DFT results

PBEsol run on AuGa4Pt3Sr2 in P-4m2, tetragonal finished: unit cell volume = 199.9 Å³, number of atoms in the cell = 10
rSCAN run on wurtzite magnesium oxide finished: conventional cell volume = 47.03 Å³, number of atoms in the cell = 4, volume per atom = 11.76 Å³
LDA run on B20 osmium monosilicide finished: volume of the conventional unit cell (8 atoms) = 105.0 Å³, volume per atom = 13.12 Å³
B3LYP run on FO15Pt7Y in R3, rhombohedral finished: volume of the conventional unit cell (hexagonal axes) = 769.7 Å³, number of atoms in the cell = 72, volume per atom = 10.69 Å³
PBEsol run on MgIrAgIn in P-42m finished: unit cell volume (Z = 4) = 268.5 Å³, volume per atom = 16.78 Å³
revPBE run on CdHgMgTe3 in P3m1, trigonal finished: unit-cell volume (Z = 1) = 222.2 Å³
r2SCAN run on CaMg6Sc in P-6m2, hexagonal finished: volume of the conventional unit cell = 197.0 Å³, number of formula units Z = 1
r2SCAN run on Co2LiSn in Fm-3m, cubic finished: conventional cell volume (16 atoms) = 202.9 Å³
PBEsol run on Ir2PdSi4Ti in Pm, monoclinic finished: volume of the conventional unit cell (Z = 1) = 113.4 Å³
PBEsol run on TiRu7 in Fmm2 finished: unit cell volume (32 atoms) = 432.3 Å³
PBE run on simple cubic bismuth in Pm-3m, cubic finished: cell volume V = 35.20 Å³, number of atoms in the cell = 1
PET-OMat-S (machine-learned potential) run on CuGa4AlTe8 in P-42m finished: cell volume V (Z = 1) = 437.8 Å³
r2SCAN run on Be4CsP3 in P4/mmm, tetragonal finished: unit-cell volume = 136.8 Å³, number of formula units Z = 1
r2SCAN run on Ca2HfO4 in Pbam finished: conventional cell volume = 183.4 Å³, number of formula units Z = 2
RPBE run on SnSiO4 in Cmmm finished: volume of the unit cell = 126.9 Å³, number of formula units Z = 2, volume per atom = 10.58 Å³
PET-MAD-S 1.6+D3(BJ) (machine-learned potential) run on HTaO3 in R-3 (remark: doubtful: it relaxed to a cell whose proportions differ from the given one's by over 8%) finished: unit-cell volume (hexagonal axes, Z = 6) = 308.1 Å³, volume per atom = 10.27 Å³
PBE run on B3CoMo2W in Cmcm, orthorhombic finished: unit cell volume = 289.2 Å³, number of atoms in the cell = 28
r2SCAN run on Ga4Ni in Im-3m, cubic finished: cell volume (Z = 2) = 168.8 Å³
RPBE run on As2GaIn2N in P3m1, trigonal finished: unit cell volume (6 atoms) = 144.7 Å³
r2SCAN run on Al9Co3Nd2 in Cmcm, orthorhombic finished: volume of the conventional unit cell = 902.2 Å³, number of atoms in the cell = 56, volume per atom = 16.11 Å³
r2SCAN+U run on CsO2Ti in I-42d, tetragonal finished: volume of the unit cell (Z = 4) = 306.1 Å³, volume per atom = 19.13 Å³
PBEsol run on elpasolite cesium sodium lanthanum chloride finished: unit cell volume = 1299 Å³, number of atoms in the cell = 40
PBE run on ZnIn4SiN6 in Cm finished: unit cell volume = 336.7 Å³, number of atoms in the cell = 24
PBEsol run on Ca2HfRuO6 in I4/m finished: volume of the unit cell = 239.9 Å³, number of formula units Z = 2